Calculated properties

LaRu2SiP (I4mm), 99Ru Mössbauer spectrum
functional: r²SCAN
chemical isomer shift of Ru relative to ruthenium metal: -0.37 mm/s
Ru Mössbauer quadrupole coupling constant e²qQ: 0.21 mm/s
Ru-site V_zz: 2.65 ×10²¹ V/m²
asymmetry parameter η of the Ru EFG tensor: 0.28

Cs3RuCl6 (C2/m), 99Ru Mössbauer spectrum
functional: r2SCAN+rVV10
chemical isomer shift of Ru relative to ruthenium metal: -0.65 mm/s
Ru Mössbauer quadrupole coupling constant e²qQ: 1.43 mm/s
Ru-site V_zz: 18.4 ×10²¹ V/m²
asymmetry parameter η of the Ru EFG tensor: 0.02

Zr2Ru6C (Fm-3m, cubic), 99Ru Mössbauer spectrum
functional: r²SCAN
chemical isomer shift of Ru relative to ruthenium metal: -0.08 mm/s
Ru Mössbauer quadrupole coupling constant e²qQ: -0.46 mm/s
Ru-site V_zz: -5.90 ×10²¹ V/m²
asymmetry parameter η of the Ru EFG tensor: 0.00

CaRuO3 (P6322), 99Ru Mössbauer spectrum
functional: r²SCAN
chemical isomer shift of Ru relative to ruthenium metal: -0.25 mm/s
Ru Mössbauer quadrupole coupling constant e²qQ: 0.23 mm/s
Ru-site V_zz: 2.92 ×10²¹ V/m²
asymmetry parameter η of the Ru EFG tensor: 0.08

Sc3RuGa3Sn2 (P-62m), 99Ru Mössbauer spectrum
functional: r²SCAN
chemical isomer shift of Ru relative to ruthenium metal: -0.24 mm/s
Ru Mössbauer quadrupole coupling constant e²qQ: 0.12 mm/s
Ru-site V_zz: 1.60 ×10²¹ V/m²
asymmetry parameter η of the Ru EFG tensor: 0.00